{"formula": "rhombohedral Ca4PdO6", "sg": "R-3c", "xc": "DFT (r2SCAN)", "percent change in lattice parameter a per 1% change in volume": 0.38, "percent expansion of the c axis for 1% volume expansion": 0.23}